Calculated properties

When Mn3Co4Sn (I4/mmm) is calculated with r2SCAN, harmonic, at constant volume, the r2SCAN harmonic phonon heat capacity at 298 K is 181.6 J/(mol K).
When ordered Fe3Ga0.5Al0.5 (Cmmm) is calculated with r2SCAN, harmonic, at constant volume, the r2SCAN harmonic phonon heat capacity at 298 K is 90.0 J/(mol K).
We ran r²SCAN on V5Cu (Cmmm) and found that its convex hull distance ΔE_hull is 42 meV/atom, its cohesive energy is 4.50 eV atom⁻¹, its DOS(E_F) is 0.91 per eV per atom, its unrenormalized Sommerfeld coefficient γ_0 is 12.90 mJ/(mol K²) and its calculated density is 6.67 g/cc.
We ran r2SCAN+U on CeBr3 (P6_3/m) and found that its constant-volume heat capacity at 50 K is 50.4 J/(mol K), its constant-volume heat capacity at 100 K is 81.6 J/(mol K), its constant-volume heat capacity at 200 K is 94.8 J/(mol K), its constant-volume heat capacity at 298 K is 97.6 J/(mol K), its constant-volume heat capacity at 600 K is 99.2 J/(mol K) and its constant-volume heat capacity at 1000 K is 99.6 J/(mol K). Experiment gives it a heat capacity of 100.83 J/(mol K) (298.15 K).
When Cu2InCrO4 (P-3m1) is calculated with r2SCAN+U, the S_vib at 50 K is 16.8 J/(mol K), the S_vib at 100 K is 50.4 J/(mol K), the S_vib at 200 K is 116.8 J/(mol K), the S_vib at 298 K is 172.8 J/(mol K), the S_vib at 600 K is 293.6 J/(mol K) and the S_vib at 1000 K is 391.2 J/(mol K).
We ran PBEsol+DMFT on V2N (Pnnm) and found that its γ_el is 5.709 mJ/(mol K²).
We ran r²SCAN on SnGe3O8 (Immm) and found that its volume V at T = 300 K is 10.11 Å³/atom, its crystal density (300 K) is 6.36 g/cc, its static bulk modulus is 228 GPa, its bulk modulus at 0 K is 219 GPa, its bulk modulus at 300 K is 216 GPa and its isobaric heat capacity at 300 K is 211 J/(mol K).
We ran r2SCAN+rVV10 on Sr6NiIr (C2/m) and found that its convex hull distance ΔE_hull is 89 meV/atom, its cohesive energy is 3.04 eV atom⁻¹, its DOS(E_F) is 0.53 per eV per atom, its unrenormalized Sommerfeld coefficient γ_0 is 9.92 mJ/(mol K²), its calculated density is 3.96 g/cc and its SOC-corrected formation energy is -0.006 eV atom⁻¹.
We ran r²SCAN on Mg6IrIn2 (Immm) and found that its convex hull distance ΔE_hull is 109 meV/atom, its cohesive energy is 2.60 eV atom⁻¹, its DOS(E_F) is 0.37 per eV per atom, its unrenormalized Sommerfeld coefficient γ_0 is 7.92 mJ/(mol K²), its calculated density is 4.89 g/cc and its SOC-corrected formation energy is -0.129 eV atom⁻¹.
When Mg8NiAu2 (C2/m) is calculated with r²SCAN, the convex hull distance ΔE_hull is 54 meV/atom, the cohesive energy is 2.58 eV atom⁻¹, the DOS(E_F) is 0.35 per eV per atom, the unrenormalized Sommerfeld coefficient γ_0 is 9.1 mJ/(mol K²), the calculated density is 5.18 g/cc and the SOC-corrected formation energy is -0.306 eV atom⁻¹.
We ran r2SCAN+rVV10 on Ta2Se (P4/nmm) and found that its S_vib at 50 K is 10.5 J/(mol K), its S_vib at 100 K is 36.9 J/(mol K), its S_vib at 200 K is 79.5 J/(mol K), its S_vib at 298 K is 107.4 J/(mol K), its S_vib at 600 K is 158.7 J/(mol K) and its S_vib at 1000 K is 196.5 J/(mol K).
We ran r²SCAN on Sc2RhZn16 (R3m) and found that its convex hull distance ΔE_hull is 33 meV/atom, its cohesive energy is 2.21 eV atom⁻¹, its DOS(E_F) is 0.42 per eV per atom, its unrenormalized Sommerfeld coefficient γ_0 is 18.8 mJ/(mol K²) and its calculated density is 7.29 g/cc.
We ran PBEsol+DMFT on CV2 (P-3m1) and found that its γ_el is 3.126 mJ/(mol K²). Experiment gives VC0.5 (alloy, orthorhombic, Pbcn) a Sommerfeld coefficient of 2.27 mJ/(mol K²).
When PdSn4 co-doped with Au (1 of 4 Pd sites) and Pb (8 of 16 Sn sites) is calculated with r²SCAN, the reaction volume change ΔV/V_0 (elements → compound) is -0.75 %, the heat of formation is -0.1686 eV/atom and the energy relative to competing phases is 0.0458 eV/atom.
When TlCu2F4 (C2/c) is calculated with r²SCAN, the convex hull distance ΔE_hull is 87 meV/atom, the cohesive energy is 3.58 eV atom⁻¹, the DOS(E_F) is 0.45 per eV per atom, the unrenormalized Sommerfeld coefficient γ_0 is 7.42 mJ/(mol K²), the calculated density is 6.47 g/cc and the SOC-corrected formation energy is -1.643 eV atom⁻¹.
When SrTiN2 (P4/nmm) is calculated with r2SCAN, harmonic, the ratio of the frequencies just above and just below the lowest phonon gap in r2SCAN (1 for a gapless spectrum) is 1, the zero-point vibrational energy (ZPVE) from the r2SCAN meta-GGA is 65.0 meV/atom and the r²SCAN-calculated S_vib at 298 K is 81.6 J/(mol K).
When CaMg5S6 (C2/m) is calculated with r²SCAN, the constant-volume heat capacity at 50 K is 38 J/(mol K), the constant-volume heat capacity at 100 K is 143 J/(mol K), the constant-volume heat capacity at 200 K is 241 J/(mol K), the constant-volume heat capacity at 298 K is 271 J/(mol K), the constant-volume heat capacity at 600 K is 292 J/(mol K) and the constant-volume heat capacity at 1000 K is 296 J/(mol K).
When ScRhZn (P-62m) is calculated with r²SCAN, the convex hull distance ΔE_hull is 87 meV/atom, the cohesive energy is 4.37 eV atom⁻¹, the DOS(E_F) is 0.67 per eV per atom, the unrenormalized Sommerfeld coefficient γ_0 is 4.71 mJ/(mol K²) and the calculated density is 7.26 g/cc.
We ran r²SCAN on Mg6Cu16Si7 (Fm-3m) and found that its convex hull distance ΔE_hull is 0.0 meV/atom, its cohesive energy is 3.82 eV atom⁻¹, its DOS(E_F) is 0.19 per eV per atom, its unrenormalized Sommerfeld coefficient γ_0 is 13.3 mJ/(mol K²) and its calculated density is 5.81 g/cc. In the lab, it shows a density of 5.57 g/cm³ (Th6Mn23 type).
When Sb8Te9 (R-3m) is calculated with r2SCAN+rVV10, the cohesive energy is 2.76 eV atom⁻¹, the DOS(E_F) is 0.011 per eV per atom, the unrenormalized Sommerfeld coefficient γ_0 is 0.5 mJ/(mol K²), the calculated density is 6.37 g/cc and the SOC-corrected formation energy is -0.107 eV atom⁻¹.
We ran r²SCAN on Zn2InSn2 (P4/mbm) and found that its convex hull distance ΔE_hull is 170 meV/atom, its cohesive energy is 2.21 eV atom⁻¹, its DOS(E_F) is 0.36 per eV per atom, its unrenormalized Sommerfeld coefficient γ_0 is 4.20 mJ/(mol K²), its calculated density is 7.27 g/cc and its SOC-corrected formation energy is 0.169 eV atom⁻¹.
We ran r2SCAN+rVV10 on Ba4NS (C2/m) and found that its convex hull distance ΔE_hull is 93 meV/atom, its cohesive energy is 3.84 eV atom⁻¹, its DOS(E_F) is 0.69 per eV per atom, its unrenormalized Sommerfeld coefficient γ_0 is 9.84 mJ/(mol K²) and its calculated density is 4.20 g/cc.
When La2Pd4Ga3 (Cmce) is calculated with r²SCAN, the convex hull distance ΔE_hull is 38 meV/atom, the cohesive energy is 4.49 eV atom⁻¹, the DOS(E_F) is 0.64 per eV per atom, the unrenormalized Sommerfeld coefficient γ_0 is 13.59 mJ/(mol K²) and the calculated density is 8.78 g/cc.
We ran r²SCAN on CaNiCu (Cm) and found that its convex hull distance ΔE_hull is 64 meV/atom, its cohesive energy is 3.60 eV atom⁻¹, its DOS(E_F) is 0.57 per eV per atom, its unrenormalized Sommerfeld coefficient γ_0 is 4.02 mJ/(mol K²) and its calculated density is 4.93 g/cc.
We ran a learned potential, harmonic, at constant volume, without any electrons' part, on a structure that the potential relaxed and DFT didn't on SrCaO3 (P4/nmm) and found that its lattice specific heat C_v at 298 K (harmonic phonons, ML potential) is 104.5 J/(mol K).
When Sc2SnP (P6_3/mmc) (temperature: 300) is calculated with self-consistent phonons (a learned potential corrected by r2SCAN, on DFT's structure as the potential relaxed it when warm), the SCPH phonon entropy S_ph(300 K) from an ML potential with an r²SCAN correction is 124.4 J/(mol K), the SCPH stabilisation temperature with a machine-learned force field corrected to the r2SCAN level is 120 K and the degree of anharmonicity σ at 300 K from SCPH with a machine-learned potential corrected to r2SCAN, neglecting zero-point vibrations is 0.25.
When TiAlB4 (P6/mmm) (1/1 superlattice) is calculated with PBEsol+DMFT, the γ_el is 4.512 mJ/(mol K²).
When Ag3Cd2GeO6 (C2/m) is calculated with r²SCAN, the convex hull distance ΔE_hull is 41 meV/atom, the cohesive energy is 3.58 eV atom⁻¹, the DOS(E_F) is 0.46 per eV per atom, the unrenormalized Sommerfeld coefficient γ_0 is 13.0 mJ/(mol K²) and the calculated density is 7.08 g/cc.
When Tl2Cu2I5 (C2/m) is calculated with r2SCAN+rVV10, the convex hull distance ΔE_hull is 96 meV/atom, the cohesive energy is 2.59 eV atom⁻¹, the DOS(E_F) is 0.72 per eV per atom, the unrenormalized Sommerfeld coefficient γ_0 is 15.21 mJ/(mol K²), the calculated density is 6.07 g/cc and the SOC-corrected formation energy is -0.310 eV atom⁻¹.
When Y-La-Al-O glass (cation ratio Y:La:Al = 86:8:6) is calculated with r2SCAN+rVV10 (remark: a learned potential made the glass), the S_vib(300 K) is 2.60 k_B per atom and the energy of zero-point motion is 59.0 meV/atom.
We ran r²SCAN on Mg2Si (P4/nmm) and found that its convex hull distance ΔE_hull is 128 meV/atom, its cohesive energy is 2.77 eV atom⁻¹, its DOS(E_F) is 0.28 per eV per atom, its unrenormalized Sommerfeld coefficient γ_0 is 1.95 mJ/(mol K²) and its calculated density is 2.13 g/cc. In the lab, Mg2Si (cubic, Fm-3m) shows a density of 1.99 g/cm³ (298 K).
When Mn3IrSi (P2_13) is calculated with r²SCAN, the convex hull distance ΔE_hull is 0.0 meV/atom, the cohesive energy is 4.78 eV atom⁻¹, the DOS(E_F) is 0.43 per eV per atom, the unrenormalized Sommerfeld coefficient γ_0 is 5.05 mJ/(mol K²), the calculated density is 9.20 g/cc and the SOC-corrected formation energy is -0.480 eV atom⁻¹.